Calculated properties

At the GGA-PBEsol level, Al3InIr4Rh4Zn4 in P-42m, tetragonal shows a volume of the unit cell of 218.4 Å³ and a number of formula units Z of 1.

At the GGA-PBE level, ordered Rb0.5K0.5H in P4/mmm, tetragonal shows a cell volume of 102.0 Å³ and a number of atoms in the cell of 4.

According to r2SCAN meta-GGA, trigonal BaSi2 has a unit cell volume (3 atoms) of 76.67 Å³.

According to GGA-PBEsol, CaCu2Pd in R3m, rhombohedral has a unit cell volume (hexagonal axes) of 218.8 Å³ and a number of formula units Z of 3.

According to DFT-LDA, In4TeSeS2 in P3m1 has a volume of the conventional unit cell of 220.5 Å³, a number of formula units Z of 1 and a volume per atom of 27.56 Å³.

At the r2SCAN meta-GGA level, Ba6NiSr8 in R-3, rhombohedral shows a unit-cell volume (hexagonal axes) of 2543 Å³ and a number of formula units Z of 3.

At the r2SCAN+rVV10 level, Br6CuRhTl in C2, monoclinic shows a unit cell volume (Z = 2) of 525.1 Å³.

At the DFT-LDA level, Cd6MgSeTe6 in R3m, rhombohedral shows a volume of the unit cell (hexagonal axes, 42 atoms) of 1365 Å³.

At the PET-OMat-S (machine-learned potential) level, ZnZr2 in I4/mmm, tetragonal shows a unit cell volume (6 atoms) of 123.1 Å³.

At the optB88-vdW level, Ag2NiSn4 in C2/m, monoclinic shows a unit cell volume (14 atoms) of 315.6 Å³.

At the GGA-PBE level, Cl6Tl2W in Fm-3m, cubic shows a cell volume V (36 atoms) of 1022 Å³.

According to r2SCAN+U, In2MnO6Ti in R3, rhombohedral has a cell volume (hexagonal axes) of 354.9 Å³, a number of formula units Z of 3 and a volume per atom of 11.83 Å³.